First-principles data

With derived from the RPA on the spins' coupling (on r²SCAN+U's orbitals), we obtain for triclinic K₁₀Co₄O₉ [P1, #1] a magnitude of the RPA energy difference between FM and the most stable non-FM spin configuration of 45 meV per magnetic atom.